Simulation summary

| Formula | Space group | Method | Remark | Total spin moment [μB per formula unit] |
|---|---|---|---|---|
| CoInMn2N | P4/mmm | MN15-L | doubtful; other calculations of this phase find no net moment | 5.10 |
| BiFe12O19 | Cmcm | r2SCAN+U | - | 19.00 |
| CsCl-type LaZn | Pm-3m | r²SCAN | - | 0.00 |
| spinel CoO4Rh2 | - | DFT-LDA | other calculations of this phase find no net moment | 3.01 |
| LiMnTe2 | I-42d | r²SCAN | - | 4.0 |
| Mn7Fe | P4/mmm | r²SCAN | - | 5.13 |
| KInS2 | I4/mcm | HSE06+D3 | - | 0.00 |
| Mn4NiP4Si | I-42m | r²SCAN | - | 0.00 |
| IrLaO6Sb | P312 | vdW-DF-C09 | - | 0.87 |
| MnO6Pb2Te | Fm-3m | GGA-PBEsol | not the ground state | 4.96 |
| AlIn7S48Sc24 | R3 | r²SCAN | - | 0.00 |
| LiVCl3 | R3c | r²SCAN | - | 3.0 |
| Na2UBr6 | Fm-3m | GGA-PBEsol | another spin order may be lower | 2.00 |
| Ti7CdB12Sb | P3m1 | r²SCAN | - | 0.00 |
| Cu4ErZn | F-43m | HISS | another spin order may be lower | 3.05 |
| Br6CsCu2Li2 | P-1 | r2SCAN+rVV10 | - | 1.00 |
| PbSnS2 | Pmn21 | r2SCAN+rVV10 | - | 0.00 |
| BOs8Zr | P-31m | r²SCAN | - | 0.00 |
| Ba2Se3Tl2 | R-3m | r2SCAN+rVV10 | - | 0.00 |
| CoSi2TiY2 | P-4m2 | WC | - | 0.00 |
| CoFe2Ga2IrTi2 | P-4m2 | r²SCAN | - | 0.00 |
| CoW5 | Cmmm | DFT-LDA | another spin order may be lower | 1.42 |
| HfSe6Ta2 | C2/m | r2SCAN+D4 | - | 0.00 |
| Cu2SiTe3 | Pnnm | HSE | - | 0.00 |